{"compound": "RbPO3", "space_group": "R3m", "system": "(01-15) surface", "method": "r2SCAN", "surface energy γ [J/m^2]": 0.1}